Calculated properties

HSE06 defect energies in mass action run on 4H-SiC, doped with 10^20.2 cm⁻³ Al, grown at 2100 °C with anion share 1 (remark: in holes, at the solubility limit) finished: log10 doping limit (cm⁻³) = 19.20
VASP (PBEsol) run on GaAs, doped with 10^19.5 cm⁻³ C, grown at 550 °C with anion share 0.8 (remark: in holes, at the solubility limit) finished: log10 doping limit (cm⁻³) = 16.40